Calculated properties

Nb3 Te2 in I4/mmm, tetragonal by r²SCAN+rVV10 → cell volume V (10 atoms) 225.5 Å³
Cr2 Fe6 P3 in Pmmn, orthorhombic by PBE → conventional cell volume 247.1 Å³, number of atoms in the cell 22
K2TiBr6 in I4/m by PBEsol → unit cell volume (Z = 2) 543.4 Å³, volume per atom 30.19 Å³
As1 Cs2 P1 Si1 in Ima2, orthorhombic by HSE06 → conventional cell volume (20 atoms) 701.5 Å³
Nb5 Pt1 in Cmmm, orthorhombic by PBEsol → unit cell volume 203.9 Å³, number of atoms in the cell 12
Sc2N in P-3m1 by HSE06 → unit cell volume (3 atoms) 48.28 Å³
Hg1 Na1 S4 Sb1 in I4̄, tetragonal by r2SCAN → unit cell volume 412.8 Å³, number of formula units Z 2
O5 Ta1 V1 in P2/m, monoclinic by PBE → unit-cell volume 183.8 Å³, number of atoms in the cell 14
Mo1 N4 Nb1 Ti2 in P4/mmm, tetragonal by PET-OMat-S (machine-learned potential) → unit-cell volume (8 atoms) 81.34 Å³
Ag1 Cu4 in I4/m, tetragonal by AM05 → cell volume 124.4 Å³, number of formula units Z 2
Ag1 O1 Te1 Y1 in R3m, rhombohedral by SevenNet-0 (machine-learned potential) → cell volume (hexagonal axes, 12 atoms) 249.4 Å³
Ge1 Pt1 Sn2 Sr1 in I4mm, tetragonal by HSE06 → conventional cell volume (10 atoms) 240.8 Å³
B1 Co1 Ni3 Y1 in P6/mmm, hexagonal by r2SCAN → cell volume (12 atoms) 148.9 Å³, volume per atom 12.41 Å³
C1 Sn3 Ta1 in Pm3̄m, cubic by r²SCAN+D3(BJ)+SOC → unit-cell volume 96.86 Å³, number of formula units Z 1
Na3PS4 in I-43m by r²SCAN+rVV10 → unit cell volume 331.0 Å³, number of atoms in the cell 16
NaH2P3O6F6 in C2/c by PBE0 → cell volume (Z = 4) 1373 Å³